r2SCAN+rVV10 gives BaTiO3(010) (Amm2)/RbHoS2(10-14) (R-3m) a work of interfacial separation of 0.91 J/m^2, a shortest nearest-neighbour distance across the interface of 2.18 Å and an interface dipole potential of -0.47 eV.
r2SCAN+rVV10 gives Nb4AlC3(0001) (P63/mmc)/Cu(111) (Fm-3m), coincidence cell 2 a work of interfacial separation of 4.16 J/m^2, a shortest nearest-neighbour distance across the interface of 2.54 Å and a work function of Nb4AlC3 minus that of Cu of -0.318 eV.
r2SCAN+rVV10 predicts that Li2Se(110) (Fm-3m)/BaSnO3(110) (Pm-3m) has a work of interfacial separation of 1.33 J/m^2, a shortest nearest-neighbour distance across the interface of 1.94 Å and an interface dipole potential of 0.736 eV.
r2SCAN+rVV10 gives ZnSiAs2(110) (I-42d)/Au2O3(010) (Fdd2) a work of interfacial separation of 3.09 J/m^2, a shortest nearest-neighbour distance across the interface of 1.70 Å and an interface dipole potential of -0.98 eV.
r2SCAN+rVV10 predicts that I4/mmm Rb2CaH4(001) on P4/nmm PbClF(001) has a work of interfacial separation of 0.18 J/m^2, a shortest nearest-neighbour distance across the interface of 3.30 Å and an interface dipole potential of -0.33 eV.
r2SCAN+rVV10 predicts that Pm-3m FeCo(110) on Imma SiB3(110) (remark: this method failed a lab check: work of separation) has a work of interfacial separation of 3.29 J/m^2.
r2SCAN+rVV10 gives a Na(110) coating on BN(0001) (layered boron nitride structure) (remark: this method failed its lab check) a work of separation (WoS) of 0.16 J/m^2, a work of adhesion Wad (at most 2γ_metal) of 0.16 J/m^2 and a Young's contact angle of 112 degrees.
r2SCAN+rVV10 gives Mg(10-11) (P63/mmc)/Ti(10-10) (P63/mmc) a work of interfacial separation of 2.61 J/m^2, a shortest nearest-neighbour distance across the interface of 2.87 Å and a work function of Mg minus that of Ti of -0.141 eV.